{"formula": "YSn3", "sg": "I4/mmm", "xc": "r2SCAN", "resistivity times mean free path along worst axis [×10⁻¹⁶ Ω m²]": 13.3}